We ran r2SCAN+U on BaCoSbO5 (C2/c) and found that its electron mass (at 7° from the normal to the bc plane) is 9.0 m_e, its electron mass (along b) is 10 m_e and its electron mass (at 7° from c) is 23 m_e.

When divanadium pentoxide (No. 2) is calculated with r2SCAN meta-GGA, the electron mass (at 23° from [1−10]) is 1.9 m_e, the electron mass (at 20° from the normal to the ab plane) is 2.6 m_e and the electron mass (at 14° from [110]) is 8.3 m_e.

We ran r2SCAN meta-GGA on CsSc3F10 (No. 51) and found that its electron mass (along a) is 1.3 m_e, its electron mass (along c) is 2.9 m_e and its electron mass (along b) is 4.2 m_e.

We ran r2SCAN+U on Sr4Mn3O8Cl2 (No. 139) and found that its electron mass (in the ab plane) is 0.29 m_e.

When Sr3USc2P6 (C2/m) is calculated with r2SCAN meta-GGA, the electron mass (along b) is 6.1 m_e, the electron mass (at 15° from [10−1]) is 8.5 m_e and the electron mass (at 12° from [101]) is 9.2 m_e.

We ran r2SCAN+rVV10 on Sb2O2(SO4) (No. 18) and found that its electron mass (along b) is 0.60 m_e, its electron mass (along c) is 1.6 m_e and its electron mass (along a) is 1.8 m_e.

When AgSnO(AsO4) (No. 15) is calculated with r2SCAN meta-GGA, the electron mass (along b) is 0.29 m_e, the electron mass (at 4° from the normal to the ab plane) is 0.32 m_e and the electron mass (at 4° from a) is 0.37 m_e.

We ran r2SCAN meta-GGA on LiAgZnF6 (P42nm) and found that its electron mass (along c) is 34 m_e.

We ran r2SCAN meta-GGA on Bi3AlMo2O12 (No. 15) and found that its electron mass (at 6° from c) is 2.4 m_e, its electron mass (at 6° from the normal to the bc plane) is 6.3 m_e and its electron mass (along b) is 19 m_e.

We ran r2SCAN+U on Li4SnVO6 (C2) and found that its electron mass (at 4° from a) is 2.7 m_e, its electron mass (at 4° from the normal to the ab plane) is 9.9 m_e and its electron mass (along b) is 47 m_e.

We ran r2SCAN+rVV10 on TlCuPdCl6 (No. 5) and found that its electron mass (at 10° from [101]) is 1.1 m_e, its electron mass (along b) is 4.2 m_e and its electron mass (at 12° from [10−1]) is 7.3 m_e.

When Cd2PdCl8 (No. 12) is calculated with r2SCAN+rVV10, the electron mass (along b) is 5.0 m_e, the electron mass (at 20° from [101]) is 13 m_e and the electron mass (at 18° from [10−1]) is 27 m_e.

We ran r2SCAN+U on MnAlO3 (No. 2) and found that its electron mass (at 8° from c) is 4.0 m_e and its electron mass (at 14° from [11−1]) is 7.8 m_e.

When RbAgOsBr6 (No. 5) is calculated with r2SCAN+rVV10, the electron mass (at 11° from a) is 27 m_e.

We ran r2SCAN meta-GGA on Ca2BiInO6 (No. 14) and found that its electron mass (along b) is 0.47 m_e, its electron mass (at 5° from the normal to the ab plane) is 0.52 m_e and its electron mass (at 5° from a) is 0.60 m_e.

When K2CuPdF6 (No. 139) is calculated with r2SCAN meta-GGA, the electron mass (in the ab plane) is 3.1 m_e and the electron mass (along c) is 1.7 m_e.